Within HSE, Ga on Ge's site next to Ga on Ge's site in diamond-cubic Ge (Fd-3m) is found to have a total magnetisation (charge state 0) of 0 Bohr magnetons. Within HSE, $\mathrm{Zn_{Al}}$–$\mathrm{V_{Al}}$ in alpha-Al$_{2}$O$_{3}$ (R$\bar{3}$c, no. 167) (remark: Zn_Al–v_Al(0) can rearrange into a lower defect; Zn_Al–v_Al can rearrange into a lower defect; another spin is within 0.1 eV) is found to have a total magnetisation (charge state 0) of 4 Bohr magnetons. Sn on Ga's site next to a vacancy of In in InGaZnO4 (P2/m) (an ordered alloy) was studied in HSE (remark: Sn_Ga–v_In(+2) can rearrange into a lower defect; the host may rearrange around Sn_Ga–v_In(+2); a lower state of Sn_Ga–v_In(+2) may be missing; Sn_Ga–v_In can rearrange into a lower defect), where its total magnetisation (charge state +2) equals 2 Bohr magnetons. $\mathrm{Al_{La}}$–$\mathrm{N_{O}}$ in hexagonal La$_{2}$O$_{3}$ was studied in HSE (remark: the host may rearrange around Al_La–N_O(+7); Al_La–N_O(+7) may not be converged), where its total magnetisation (charge state +7) equals 0 Bohr magnetons. Interstitial Be in wurtzite GaN (P63mc) was studied in HSE, where its total magnetisation (charge state +2) equals 0 Bohr magnetons. N on O's site next to N on O's site in anatase TiO2 (I41/amd) was studied in HSE (remark: N_O–N_O(+8) has rearranged away from the named sites; N_O–N_O(+8) may not be converged; a level of N_O–N_O may be missing), where its total magnetisation (charge state +8) equals 0 Bohr magnetons. Hf on Zr's site next to Ta on Zr's site in monoclinic ZrO2 (P21/c) was studied in HSE, where its total magnetisation (charge state +1) equals 0 Bohr magnetons and its total magnetisation (charge state 0) equals 1 Bohr magnetons. $\mathrm{Be_{In}}$–$\mathrm{C_{P}}$ in InP was studied in HSE, where its total magnetisation (charge state -1) equals 1 Bohr magnetons and its total magnetisation (charge state -2) equals 0 Bohr magnetons. $\mathrm{Sn_{C}}$–$\mathrm{Sn_{C}}$ in C (Fd$\bar{3}$m, no. 227) was studied in HSE (remark: Sn_C–Sn_C(+2) may not be converged), where its total magnetisation (charge state +2) equals 0 Bohr magnetons. Within HSE, $\mathrm{Ba_{Hf}}$–$\mathrm{Ba_{Hf}}$ in monoclinic HfO$_{2}$ (remark: a lower state of Ba_Hf–Ba_Hf(+1) may be missing) is found to have a total magnetisation (charge state +1) of 1 Bohr magnetons. $\mathrm{Ti_{Mo}}$–$\mathrm{V_{S}}$ in 2H-MoS$_{2}$ (P6$_{3}$/mmc, no. 194) was studied in HSE (remark: another spin is within 0.1 eV), where its total magnetisation (charge state 0) equals 0 Bohr magnetons. $\mathrm{Ca_{Al}}$–$\mathrm{V_{Al}}$ in AlN was studied in HSE (remark: the host may rearrange around Ca_Al–v_Al(-1); Ca_Al–v_Al can rearrange into a lower defect), where its total magnetisation (charge state -1) equals 1 Bohr magnetons. Al on Zr's site next to Y on Zr's site in HfZrO4 (Pc) (an ordered alloy) was studied in HSE (remark: the host may rearrange around Al_Zr–Y_Zr(+1)), where its total magnetisation (charge state +1) equals 1 Bohr magnetons. Al on Zn's site next to S on O's site in wurtzite ZnO (P63mc) was studied in HSE, where its total magnetisation (charge state +1) equals 0 Bohr magnetons. Within HSE, $\mathrm{In_{Ga}}$–$\mathrm{Se_{As}}$ in GaAs is found to have a total magnetisation (charge state +1) of 0 Bohr magnetons. Within HSE, $\mathrm{V_{Te}}$–$\mathrm{H_{i}}$ in CdTe is found to have a total magnetisation (charge state +3) of 0 Bohr magnetons, a total magnetisation (charge state +1) of 0 Bohr magnetons and a total magnetisation (charge state -1) of 0 Bohr magnetons. $\mathrm{V_{O}}$–$\mathrm{H_{i}}$ in cuprite Cu$_{2}$O was studied in HSE (remark: the atom fills the vacancy), where its total magnetisation (charge state +1) equals 0 Bohr magnetons. The point defect $\mathrm{Mg_{B}}$ in c-BN was studied in HSE, where its total magnetisation (charge state +1) equals 2 Bohr magnetons, its total magnetisation (charge state 0) equals 1 Bohr magnetons and its total magnetisation (charge state -1) equals 0 Bohr magnetons. $\mathrm{Al_{Si}}$–$\mathrm{N_{O}}$ in zircon-type ZrSiO$_{4}$ was studied in HSE, where its total magnetisation (charge state +3) equals 1 Bohr magnetons, its total magnetisation (charge state -1) equals 1 Bohr magnetons and its total magnetisation (charge state -2) equals 0 Bohr magnetons. A pair made of Si-site B and Si-site vanadium in 4H-SiC was studied in HSE, where its total magnetisation (charge state 0) equals 0 Bohr magnetons, its total magnetisation (charge state -1) equals 1 Bohr magnetons and its total magnetisation (charge state -2) equals 2 Bohr magnetons. $\mathrm{Na_{Ca}}$–$\mathrm{V_{F}}$ in cubic CaF$_{2}$ was studied in HSE, where its total magnetisation (charge state +1) equals 1 Bohr magnetons, its total magnetisation (charge state 0) equals 0 Bohr magnetons, its total magnetisation (charge state -1) equals 1 Bohr magnetons and its total magnetisation (charge state -2) equals 0 Bohr magnetons. $\mathrm{Ge_{Ga}}$–$\mathrm{Ge_{Ga}}$ in β-Ga$_{2}$O$_{3}$ (C2/m, no. 12) was studied in HSE, where its total magnetisation (charge state +2) equals 0 Bohr magnetons. Within HSE, As on Si's site next to interstitial Si in diamond cubic Si (Fd-3m) (remark: As_Si–Si_i(0) has rearranged away from the named sites) is found to have a total magnetisation (charge state 0) of 1 Bohr magnetons.